G0W0 from r2SCAN (with r2SCAN's spin-orbit coupling added) run on orthorhombic PbTiSe3 in Pnma finished: theoretical smallest direct gap from G0W0 with spin-orbit coupling = 0.75 eV, theoretical G0W0+SOC direct–fundamental gap difference = 0.00 eV
G0W0 from r2SCAN (with r2SCAN's spin-orbit coupling added) run on In2TeSe in P-6m2 finished: theoretical smallest direct gap from G0W0 with spin-orbit coupling = 0.80 eV, theoretical G0W0+SOC direct–fundamental gap difference = 0.00 eV
G0W0 from r2SCAN (with r2SCAN's spin-orbit coupling added) run on rhombohedral MoO2F2 in R32 finished: theoretical smallest direct gap from G0W0 with spin-orbit coupling = 6.32 eV, theoretical G0W0+SOC direct–fundamental gap difference = 0.37 eV